Simulation summary

Compound, Symmetry, Functional, Remark, Result
tetragonal GaInCu₂Te₄, I4̄2m, r²SCAN with spin–orbit coupling, "The undoped crystal's own electrons and holes change the coefficient by 10 μV/K or more up to 10¹⁸ per cm³ at 300 K, up to 10¹⁹ at 600 K and up to 10²⁰ at 900 K, and the second set's often at heavier doping and lower temperature too. Those values, of which some even have their sign reversed, hang on the gap, and on giving electrons and holes the same relaxation time. r2SCAN usually makes a gap too narrow. HSE06 gives these bands a gap of 0.62 eV", undoped Seebeck coefficient at 300 K in the density-of-states scattering model -246 uV/K; undoped Seebeck coefficient at 600 K in the density-of-states scattering model -171 uV/K; undoped Seebeck coefficient at 900 K in the density-of-states scattering model -140 uV/K
rhombohedral Sb₂Te₂Se, R3m, HSE06 with spin–orbit coupling, -, undoped Seebeck coefficient at 600 K in the density-of-states scattering model -139 uV/K; undoped Seebeck coefficient at 900 K in the density-of-states scattering model -106 uV/K
hexagonal NiDy₂As₂, P6₃/mmc, r²SCAN with spin–orbit coupling, "The undoped crystal's own electrons and holes change the coefficient by 10 μV/K or more up to 10²¹ per cm³ at 300 K, up to 10²¹ at 600 K and up to 10²¹ at 900 K, and the second set's often at heavier doping and lower temperature too. Those values, of which some even have their sign reversed, hang on the overlap, and on giving electrons and holes the same relaxation time. r2SCAN can close a real gap. In the DFT code and without spin-orbit coupling, HSE06 gives these bands no gap", undoped Seebeck coefficient at 300 K in the density-of-states scattering model 12 uV/K; undoped Seebeck coefficient at 600 K in the density-of-states scattering model 13 uV/K; undoped Seebeck coefficient at 900 K in the density-of-states scattering model 11 uV/K
tetragonal In₂GeTe, I4̄2d, HSE06 with spin–orbit coupling, -, undoped Seebeck coefficient at 300 K in the density-of-states scattering model -599 uV/K; undoped Seebeck coefficient at 600 K in the density-of-states scattering model -280 uV/K; undoped Seebeck coefficient at 900 K in the density-of-states scattering model -178 uV/K